First-principles data

r²SCAN+U+rVV10 predicts that TiSe₂O₅ (space group No. 15) has a band gap pressure coefficient of -21.3 meV/GPa, a calculated change in band gap per unit volumetric strain of 0.73 eV, a calculated logarithmic volume derivative of the minimum direct bandgap of 0.61 eV and a modulus of hydrostatic compression of 34.3 GPa. r²SCAN + spin-orbit coupling predicts that AcTiO3Cl (space group C2/m) has a r²SCAN energy gap with spin-orbit interaction of 3.63 eV. r²SCAN+rVV10 gives Nb₂NiSe₆ (space group No. 12) an EFG tensor eigenvalue Vzz for Ni of -8.81 ×10²¹ V/m², a Ni-site field-gradient asymmetry parameter of 0.20, an abs(CQ) for Ni of 34.5 MHz, a max. NQR freq. (Ni) of 17.4 MHz, an EFG tensor eigenvalue Vzz for Nb of 3.57 ×10²¹ V/m² and a Nb-site field-gradient asymmetry parameter of 0.71. PBEsol gives MnCoPt₂Ni₂ (space group No. 10) a bulk modulus of 207 GPa. r²SCAN+U predicts that ZnNiGe2O6 (space group P21/c) has a highest spin moment in any atom-centred sphere of 1.72 Bohr magnetons and a total energy of the lowest non-AM ordering minus that of the lowest AM ordering of -2.4 meV per magnetic atom. r²SCAN gives MgMn₂S₄ (space group No. 10) an EFG tensor eigenvalue Vzz for Mg of -1.59 ×10²¹ V/m², a Mg-site field-gradient asymmetry parameter of 0.27, an abs(CQ) for Mg of 7.67 MHz and a max. NQR freq. (Mg) of 2.27 MHz. HSE06 gives β-copper(I) aluminate an average electron effective mass of 0.41 m_e. r²SCAN predicts that YTaFe (space group No. 129) has an avg. Bader vol. (Y) of 17.9 Å3, an avg. Bader vol. (Ta) of 18.6 Å3 and an avg. Bader vol. (Fe) of 24.0 Å3. r²SCAN+U gives Cs3UI2Cl6 (space group C2/m) an electron DOS effective mass of 13 m_e, an electron effective density of states (Nc) at room temperature of 1.1e+21 cm^-3, an energy separation to the next conduction band of the same spin of 0.00 eV, an energy distance to the bottom of the conduction band of opposite spin of 0.48 eV, a hole effective mass mh* of 6.9 m_e and a hole DOS effective mass of 5.2 m_e. r²SCAN gives silver(I) phosphate (space group No. 31) a K/G of 8.26, a vl of 3.72 km/s, a vt of 1.20 km/s, an average acoustic velocity of 1.37 km/s, a θ_Debye of 169 K and a minimum lattice contribution to the thermal conductivity of 0.58 W/mK. r²SCAN predicts that TiAuGaAl (space group No. 47) has a bulk modulus of 134 GPa. r²SCAN gives the Mössbauer signal from 119Sn nuclei in CeThSn₆ (space group No. 123) an average Mössbauer isomer shift (IS) referenced to CaSnO₃ or SnO₂ of 2.39 mm/s. r²SCAN gives La2AuSn2 (space group C2/m) a DOS at EF with SOC of 0.40 per eV per atom. r²SCAN with HSE06 band edges gives N vacancy in antiperovskite Ca3BiN (space group Pm-3m) (remark: further charges may be stable) a zero-phonon line (ZPL) for electron capture at q = +2 of 0.53 eV, a relaxation energy for electron capture in charge state +2 of 0.21 eV, a free-to-bound emission peak (radiative electron capture, initial q = +2) of 0.32 eV and an emission linewidth at room temperature for electron capture by the +2 charge state of 0.24 eV. r²SCAN gives Na₆InF₁₂ (space group No. 148) an energy above hull (E_hull) of 31 meV/atom, a cohesive energy of the solid of 3.48 eV per atom and a ρ of 3.03 g/cm³. r²SCAN predicts that Ni₁₃Ga₅ (space group No. 12) has an ωp of 2.69 eV, a √⟨v_F²⟩ of 2.20 ×10⁵ m/s, a product of resistivity and mean free path of 17.2 ×10⁻¹⁶ Ω m², a min. plasma freq. of 2.28 eV, a maximum Drude plasma frequency of 2.94 eV and a ρλ product along the best axis of 14.4 ×10⁻¹⁶ Ω m².